Computed values

compound, space group, functional, "volume of the unit cell (hexagonal axes, 12 atoms) [Å³]"
VNbCN, R3m, PBE, 120.8